Task: estimate the r²SCAN result for Ba₂SrCa₇Zn₂ in No. 107.
Answer: unit-cell volume 974.8 Å³, number of atoms in the cell 24 and volume per atom 40.62 Å³

Task: estimate the rSCAN result for Ca₂SeTe in No. 160.
Answer: conventional cell volume (hexagonal axes) 355.2 Å³, number of formula units Z 3 and volume per atom 29.60 Å³

Task: estimate the MACE-MPA-0 (machine-learned potential) result for CsRbLi2I4 in Imm2.
Answer: cell volume V (16 atoms) 686.6 Å³

Q: What does r²SCAN give for MgSnSiO5 in Amm2?
A: The volume of the conventional unit cell (32 atoms) is 355.4 Å³ and the volume per atom is 11.11 Å³.